DFT results

BiCuOTe (P4/nmm) by r2SCAN meta-GGA → vibrational free energy (50 K) 26 meV/atom, vibrational free energy (100 K) 19 meV/atom, vibrational free energy (200 K) -7 meV/atom, vibrational free energy (298 K) -44 meV/atom, vibrational free energy (600 K) -201 meV/atom, vibrational free energy (1000 K) -469 meV/atom
K3VO3S (P21/m) by r2SCAN meta-GGA → vibrational free energy (50 K) 49 meV/atom, vibrational free energy (100 K) 45 meV/atom, vibrational free energy (200 K) 28 meV/atom, vibrational free energy (298 K) 1 meV/atom, vibrational free energy (600 K) -120 meV/atom, vibrational free energy (1000 K) -338 meV/atom
Hf3N4 (C2/m) by r2SCAN meta-GGA → vibrational free energy (50 K) 67 meV/atom, vibrational free energy (100 K) 66 meV/atom, vibrational free energy (200 K) 56 meV/atom, vibrational free energy (298 K) 38 meV/atom, vibrational free energy (600 K) -50 meV/atom, vibrational free energy (1000 K) -222 meV/atom
YPd2O4 (I41/a) by r2SCAN meta-GGA → vibrational free energy (50 K) 64 meV/atom, vibrational free energy (100 K) 63 meV/atom, vibrational free energy (200 K) 54 meV/atom, vibrational free energy (298 K) 37 meV/atom, vibrational free energy (600 K) -50 meV/atom, vibrational free energy (1000 K) -221 meV/atom